First-principles data

Crystal & Symmetry & System & Functional & Remark & Result \\
\hline
SrPdCd2 & Cmcm & - & DFT (r2SCAN) & - & Δa/a$_0$ in percent at a ΔV/V$_0$ of 1% 0.20; percent change in lattice parameter b per 1% change in volume 0.51; percent c-axis strain at 1% volumetric strain 0.29 \\
La$_3$IrNi$_2$Sn$_3$ & P31m & neutral Va$_{Sn}$, pure-element reservoirs, 27-atom supercell & vdW-DF2 & doubtful: it includes the strain energy of another functional's geometry & formation energy E$_f$ 1.34 eV \\
C$_{24}$H$_{22}$Br$_6$N$_4$O$_2$Pt & P-1 & - & r2SCAN+rVV10 & - & C44 9.7 GPa; C55 10.4 GPa; C66 6.0 GPa; C14 -2.5 GPa; C15 0.5 GPa; C16 0.8 GPa \\
Mn$_2$Ga$_2$Se$_5$ & P-3m1 & - & r2SCAN+rVV10 & - & average second-order on-site IFC of Mn atoms 70 N/m; average second-order on-site IFC of Ga atoms 150 N/m; average second-order on-site IFC of Se atoms 113 N/m \\
ZnMnGa4S8 & C2 & - & r2SCAN and HSE06 & signs depend on the cell's orientation & piezoelectric coefficient e34 -0.10 C/m2; piezoelectric coefficient e36 0.01 C/m2 \\
RbKMnF$_6$ & F-43m & - & r2SCAN+rVV10 & - & computed largest gap near E$_F$ 3.684 eV; computed ε(lowest unoccupied) − ε(highest occupied) 3.684 eV \\
Y$_2$Ga$_7$ & P-3m1 & - & DFT (r2SCAN) & - & mean formation energy of a set of vacancies 0.34 eV \\
Cs$_2$BaOs$_3$O$_{12}$ & R-3m & - & DFT (r2SCAN) & - & zz component of the Cs electric-field-gradient tensor in its principal axis system -5.54 ×10²¹ V/m²; asymmetry parameter of the electric field gradient at Cs 0.00; magnitude of e²qQ/h at the Cs site 0.459 MHz; maximum cesium nuclear quadrupole resonance (NQR) frequency 0.098 MHz; zz component of the Ba electric-field-gradient tensor in its principal axis system 1.99 ×10²¹ V/m²; asymmetry parameter of the electric field gradient at Ba 0.00 \\
TiPdZn$_6$ & Amm2 & - & DFT (r2SCAN) & - & computed electronic band gap 0.00 eV \\
SrIr$_4$Zn$_8$ & C2/m & neutral N$_{i}$, pure-element reservoirs, 26-atom supercell & MS-PBEl & doubtful: it includes the strain energy of another functional's geometry & formation energy E$_f$ 2.03 eV \\
YSe2 & Immm & - & r2SCAN+rVV10 & - & VB1–VB2 splitting 0.42 eV \\
La2PbI2 & R-3m & - & r2SCAN+rVV10 & - & computed largest gap near E$_F$ 0.471 eV; computed ε(lowest unoccupied) − ε(highest occupied) 0.471 eV \\
B20 RuGe & P213 & Ge vacancy, in the growth that favours it most & r2SCAN with HSE06 band edges & - & energy of defect formation with the Fermi level at the gap centre 1.75 eV \\
Y$_3$Mg$_3$CuZnGa & P-6 & - & DFT (r2SCAN) & - & real relative permittivity (n² − k²) at 633 nm -6.5; imaginary part of the dielectric function at 633 nm 21 \\
C$_{10}$H$_8$Cl$_2$Fe & C2/c & - & r2SCAN+rVV10 & - & electron mass in a direction 18° away from the perpendicular to the b–c plane 0.62 m0; conduction-band effective mass along b 20 m0; effective electron mass at 18° to the c direction 24 m0 \\
TiNbRhIr & I-4m2 & - & DFT (r2SCAN) & - & average atomic basin volume of titanium from Bader analysis 9.4 Å^3; average atomic basin volume of niobium from Bader analysis 13.2 Å^3; average atomic basin volume of rhodium from Bader analysis 17.7 Å^3; average atomic basin volume of iridium from Bader analysis 21.1 Å^3 \\